Computed values

At the r²SCAN level, In4SbAs5 (Imm2) shows a lowest optical phonon at the zone centre (negative if imaginary) of 30.98 cm⁻¹.